1. amorphous Sb$_{54}$Se$_{46}$: r²SCAN+rVV10 (remark: a learned potential made the glass) isochoric specific heat capacity from harmonic phonons at 500 K 0.242 J/(g K), isochoric specific heat capacity from harmonic phonons at 600 K 0.242 J/(g K)